Calculated properties

We ran r²SCAN + spin-orbit coupling on Cs$_{2}$KMnF$_{6}$ [I4/mmm, no. 139] and found that its Mn orbital moment for magnetization along the c axis is -0.027 μ_B.
We ran r²SCAN + spin-orbit coupling on NiPtBi [P$\bar{3}$m1, no. 164] and found that its Ni orbital moment for magnetization along the c axis is 0.027 μ_B.